When Te vacancy in Au3NbTe4 (P-43m) is calculated with DD-RSH-CAM, the (0/-1) defect level above the top of the valence band is 1.09 eV, the (0/-1) defect level below the bottom of the conduction band is 0.58 eV, the (-1/-2) defect level above the top of the valence band is 1.51 eV and the (-1/-2) defect level below the bottom of the conduction band is 0.16 eV.
We ran HSE on a Zn-on-S antisite (Zn(S)) in ordered Mg0.5Zn0.5S (P-4m2, no. 115) (remark: further charges may be stable) and found that its (0/-1) defect level above the top of the valence band is 3.32 eV and its (0/-1) defect level below the bottom of the conduction band is 0.49 eV.